First-principles data

monoclinic Cr2TaNbC4 (space group No. 10) by r2SCAN+rVV10 => unit cell volume 81.00 Å³, number of atoms in the cell 8
hexagonal Sc3AlB4 (space group No. 187) by DFT (r2SCAN) => unit cell volume (Z = 1) 101.7 Å³